Simulation summary

Formula & Space group & System & Method & Result \\
\hline
LiTiIrSn & F-43m & - & HSE & lowest optical phonon frequency at Γ (imaginary shown as negative) 175.6 cm^-1 \\
La2TiS5 & No. 62 & - & r²SCAN & mean Bader effective charge QB of La 1.90 e; mean Bader effective charge QB of Ti 1.86 e; mean Bader effective charge QB of S -1.13 e \\
C8H12CoN2O4S & No. 26 & - & r2SCAN+rVV10 & energy above hull (E_hull) 163 meV/atom; atomization energy per atom 4.66 eV per atom; crystallographic density Dx 1.95 g/cm^3 \\
NbV3O10(001) surface & No. 115 & terminated by 2 O, with 3 O beneath, from the bulk band edges & r2SCAN+rVV10 & CBM depth below vacuum 6.2 eV \\
Ca2PN3 & Cmc21 & - & RS-DDH & absorption edge at α = 10 μm⁻¹ 5.039 eV; reflectivity at 589 nm 11.60 %; index of refraction at 589 nm 2.033; optical constant k at λ = 589 nm 0.000; index of refraction at 193 nm 2.396; optical constant k at λ = 193 nm 0.589 \\
ZnTiF6 (zinc hexafluorotitanate) & No. 148 & zinc vacancy & r2SCAN with HSE06 band edges & emission FWHM at room temperature for electron capture in charge state -1 0.98 eV \\
CaAl & No. 63 & - & r²SCAN & interband contribution to ε2 at 0.5 eV 40; interband contribution to ε2 at 0.75 eV 20; interband contribution to ε2 at 1 eV 20; interband contribution to ε2 at 1.25 eV 29; interband contribution to ε2 at 1.5 eV 26; interband contribution to ε2 at 2 eV 14 \\
NaCePu2Se4 & No. 10 & - & r2SCAN+rVV10 & largest local spin moment inside an integration sphere 5.16 μB \\
orthorhombic SrZrO3(010)/cubic GaSb(110) & - & - & r2SCAN+rVV10 & ideal work of separation (W_sep) 0.492 J m⁻²; closest atomic contact across the interface 1.86 Å; interface dipole potential -0.808 eV \\
LiCa3SbO6 & No. 167 & positive charge carriers (holes) & r2SCAN+SOC & S at carrier concentration 1e+18 cm⁻³ and T = 300 K 761 μV K⁻¹; S at carrier concentration 1e+19 cm⁻³ and T = 300 K 562 μV K⁻¹; S at carrier concentration 1e+20 cm⁻³ and T = 300 K 365 μV K⁻¹; S at carrier concentration 1e+21 cm⁻³ and T = 300 K 177 μV K⁻¹ \\
Ti2CuAg3 & No. 187 & +1.5% biaxial strain parallel to (11-20) & r²SCAN & DOS within ~0.2 eV of EF 0.719 states/eV per atom; strain energy 4.280 meV/atom; mean in-plane stress σ∥ (positive = tensile) 2.739 GPa \\
W2IrCo & No. 139 & - & vdW-DF-cx & lowest optical phonon frequency at Γ (imaginary shown as negative) 135.3 cm^-1 \\